Calculated properties

When ordered Mg0.5Zn0.5O in P3m1 (+1.5% uniaxial deformation along [0001]) is calculated with r²SCAN, the theoretical energy gap is 2.28 eV. When Mg0.5Zn0.5O (alloy) is measured, the band gap is 4.5 eV (film, metastable solid solution).
When K2TcN3 in Cmcm is calculated with r²SCAN, the mean net atomic charge of K from Bader analysis is 0.83 e, the mean net atomic charge of Tc from Bader analysis is 1.97 e and the mean net atomic charge of N from Bader analysis is -1.21 e.
We ran r²SCAN on LaCuAu2 in C2/c and found that its unscreened free-electron (Drude) plasma energy is 3.57 eV, its lowest of the three principal unscreened plasma energies is 3.06 eV, its lowest volume plasmon energy Ep is 10.81 eV, its plasmonic figure of merit −ε′/ε″ at 633 nm is 0.03, its absorptance averaged over the solar spectrum in the opaque limit is 45 % and its VLT (10 nm film) is 31 %.
We ran r²SCAN on a neutral chlorine vacancy in a sheet of AgBrCl (calculated in a cell of 36 atoms) (remark: doubtful) and found that its workfunction is 6.70 eV.
When Ba4SbTe2I in I4/mmm is calculated with MS1, the average electron effective mass is 0.37 m0.
When Zr4Cr in I4/m is calculated with r²SCAN, the K0 is 85 GPa.
When LaRhGa4 in Cmcm is calculated with r²SCAN, the N(EF) is 0.30 per eV per atom.
When Rh2NiAl in P4/mmm is calculated with r²SCAN, the volume-specific absorption cross-section σ_abs/V of a small sphere in H₂O (400–700 nm) is 14 μm²/μm³ and the volume-specific absorption cross-section σ_abs/V of a small sphere in H₂O (700–1350 nm) is 3.9 μm²/μm³.